Simulation summary

We ran r2SCAN+rVV10 on Sc2GeS5 (space group C2/c, #15) and found that its E_form is -1.42 eV per atom.